an estimate of the branch point (r²SCAN) run on Tl3In5Se8 (P422, no. 89) finished: height of the branch point above the valence-band top = 0.37 eV